Simulation summary

- Ag2HgSnSe2S2 in C2, positive charge carriers (holes): r2SCAN with spin–orbit coupling (remark: The undoped crystal's own electrons and holes change the coefficient by 10 μV/K or more up to 10¹⁸ per cm³ at 300 K, up to 10¹⁹ at 600 K and up to 10²⁰ at 900 K, and the second set's often at heavier doping and lower temperature too. Those values, of which some even have their sign reversed, hang on the gap, and on giving electrons and holes the same relaxation time. r2SCAN usually makes a gap too narrow. HSE06 gives these bands a gap of 0.74 eV) highest power factor over relaxation time (with a coefficient of at least 100 microvolt per K, 300 K) 13 ×10¹⁰ W/(m K² s)
- P-43m Cu3TaSe4(110) on F-43m CdS(110): r2SCAN+rVV10 work of separation 0.689 J/m², shortest distance across 2.19 Å
- Sc3Ti5N8 in R-3m, uniaxial strain ∥ [1-100]: +2%: AM05 density of states within about 0.4 eV of the Fermi level 0.358 states/eV per atom
- NaAgF2 in P6_3/mmc: r2SCAN+D4 static dielectric constant 7.2
- Tl3CdMn2F9 in P-3m1: r2SCAN+U shifted to the HSE06 gap refractive index at long wavelengths 1.77, electronic permittivity 3.14, refractive index at 589 nm 1.80, birefringence at long wavelengths 0.001, birefringence at 589 nm 0.001, Abbe number 33
- KAtF2 in R-3m: DFT (r2SCAN) mean Bader charge (K) 0.91 e, mean Bader charge (At) 0.60 e, mean Bader charge (F) -0.75 e
- Heusler Co2MnSn(100) on a pyrite-type PdAs2(100) substrate: r2SCAN+rVV10 work of separation 3.51 J/m², shortest distance across 2.25 Å, contact potential -0.88 eV
- Np2H2SeS in P-3m1: DFT (r2SCAN) nearest neighbours (Np–H) 2.28 Å, nearest neighbours (Np–S) 2.93 Å, nearest neighbours (H–Se) 3.04 Å
- LaCu2As2O4Te2 in C2/m: DFT (r2SCAN) electrons per atom (filled shells, As 4s) 1.4, band centre from the Fermi level (filled shells, As 4s) -8.52 eV, electrons per atom (filled shells, As 4p) 1.9, band centre from the Fermi level (filled shells, As 4p) -4.78 eV, electrons per atom (filled shells, O 2p) 4.8, band centre from the Fermi level (filled shells, O 2p) -4.03 eV
- Pd7InGa2 in I4/mmm, (118) surface: r2SCAN+rVV10 work function 4.71 eV
- Fe5Rh2Pt in I4/mmm: DFT (r2SCAN) states at Fermi level with spin-orbit coupling 0.75 per eV per atom, cohesive energy with spin-orbit coupling 5.03 eV/atom
- TlDySe2 in R-3m, Zr-on-Dy substitution: r2SCAN+rVV10 with HSE06 band edges emission width at 300 K (hole capture at charge 0) 0.27 eV
- CsTl2MnBr6 in P21/c: r2SCAN+U+rVV10 other spins edge below the valence band top 0.03 eV, other spins edge above the conduction band bottom 2.86 eV
- cryolite-type Na3NiF6: r2SCAN+U rms displacement along one axis at 298 K (Na) 0.128 Å, rms displacement along one axis at 298 K (Ni) 0.086 Å, rms displacement along one axis at 298 K (F) 0.127 Å
- AlGa4Sb2As3 in Cm: DFT (r2SCAN) mean electron effective mass 0.05 electron masses
- Hf2Zn3Al in Pmm2: DFT (r2SCAN) reflectance (450 nm) 44 %, reflectance (550 nm) 47 %, reflectance (633 nm) 50 %, reflectance (650 nm) 50 %